Simulation summary

at 0 K, r²SCAN+rVV10 predicts that SrCa3Sb4S8F4 (P1) has a largest linear electro-optic coefficient at constant strain of 30.30 pm/V, a maximum clamped electro-optic figure of merit n³r of 802.9 pm/V and a n³r^S/ε in the optimum orientation (ε ∥ applied field) of 41.63 pm/V.